Formula	Symmetry	Functional	Result
In2O	Pn-3m, No. 224	r²SCAN	unit cell volume (6 atoms) 127.6 Å³
Ca2AuAs	P21/m, No. 11	r²SCAN	cell volume (8 atoms) 197.5 Å³